First-principles data

## Ta4Nb3Co6 [R-3m]
r2SCAN meta-GGA results
total magnetic moment: 1.08 μB per formula unit

## La5 Si3 [I4/mcm]
BEEF-vdW results
total spin moment: 0.00 μB/formula unit

## Mg3 Mn2 Na5 Se10 [C2/m]
DFT (PBEsol) results
remark: the magnetic order is undecided
magnetic moment: 5.74 μB/formula unit

## NaTaMoO6 [R3]
r2SCAN meta-GGA results
net magnetic moment: 0.00 μB per formula unit

## Co1 La1 [P6$_3$/mmc]
r2SCAN meta-GGA results
remark: doubtful; other calculations of this phase find no net moment
net moment: 0.58 μB/formula unit

## AgBi2 [I4/mcm]
r2SCAN+rVV10 results
net magnetic moment: 0.00 μB per formula unit

## barium cobalt vanadate (BaCo$_2$V$_2$O$_8$) [I4$_1$/acd]
r2SCAN+U results
magnetic moment: 0.00 μB/formula unit

## Mn1 O4 Pd1 [C2/m]
r2SCAN+U+rVV10 results
total spin moment: 0.00 μB per formula unit

## Mn1 Ni5 [Cmmm]
r2SCAN+SOC results
total magnetic moment per formula unit: 6.95 μB

## B4 C4 Nb3 Ta2 V2 [Immm]
r2SCAN meta-GGA results
net moment: 0.00 μB/formula unit

## Co2 Pt1 Ti3 [P4/mmm]
r2SCAN meta-GGA results
magnetic moment: 1.68 μB per formula unit

## Ca1 La3 Sb2 [I4mm]
DFT (PBEsol) results
net moment per formula unit: 0.00 μB

## Co1 Cr1 V6 [Pm-3]
r2SCAN meta-GGA results
total magnetic moment per formula unit: 0.00 μB

## In2 Mo1 O3 [P-1]
r2SCAN meta-GGA results
remark: the magnetic order is undecided
total magnetic moment per formula unit: 0.1 μB

## Au3 La3 Sb4 [I-43d]
r2SCAN+rVV10 results
magnetic moment per formula unit: 0.00 μB

## LiFeCl4 [Cmmm]
DFT-LDA results
net magnetic moment: 0.00 μB per formula unit